formula; space group; method; remark; result
LaGaAl; #109; r²SCAN; -; net magnetic moment 0.00 μB per formula unit
Sr2VS4; I4/mmm; r²SCAN; another spin order may be lower; magnetic moment per formula unit 0.99 μB
CaMgNi₆C₂; #123; PBE; -; net magnetic moment 0.00 μB/formula unit
NaCoNbSe3; P21/m; r²SCAN; -; magnetic moment 0.00 μB/formula unit
PdTe; R3m; r²SCAN; -; magnetic moment per formula unit 0.00 μB
EuThSe₂; #166; r²SCAN; -; net magnetic moment per formula unit 6.9 μB
ZnIn₂SnSb₄; #121; r2SCAN+rVV10; -; net moment per formula unit 0.00 μB
Ga₃Al₂SbAs₄; #5; r²SCAN; -; net magnetic moment per formula unit 0.00 μB
Rb2Ti6O13; C2/m; HSE06; -; net magnetic moment 0.00 μB/formula unit
CsZr₆Se₈; #147; r²SCAN; -; magnetic moment 0.00 μB per formula unit
Rb₃Pb₂F₁₁; #139; r²SCAN; -; magnetic moment 0.00 μB per formula unit
LaPS; #62; r²SCAN; -; net magnetic moment per formula unit 0.00 μB
NaCaAs; #216; r2SCAN+rVV10; -; total spin moment per formula unit 0.00 μB
BiGeTaO₆; #113; r2SCAN+rVV10; -; magnetic moment 0.00 μB/formula unit
PbAl₂S₄; #66; r²SCAN; -; magnetic moment 0.00 μB/formula unit
Sr₃Bi₂Se₆; #166; r²SCAN; -; magnetic moment 0.00 μB/formula unit
TaVO4; I41md; r²SCAN; -; total spin moment 2.00 μB/formula unit
Tb2Fe12P7; Pm; r²SCAN; "4f moments left out; the magnetic order is undecided"; magnetic moment 4.16 μB/formula unit
Pa2C2O; P-3m1; r²SCAN; -; magnetic moment 0.00 μB per formula unit
NaCuTe₂; #14; r²SCAN; -; total spin moment 0.00 μB per formula unit
CaRu₂As₂; #139; PBEsol; -; net moment per formula unit 0.00 μB
NaTlSe₂; #122; r2SCAN+rVV10; -; total spin moment 0.00 μB per formula unit
MgCdCo₂O₄; #160; r²SCAN; not the ground state; magnetic moment 6.01 μB per formula unit
La₂MgTcO₆; #12; r²SCAN; -; magnetic moment 0.00 μB per formula unit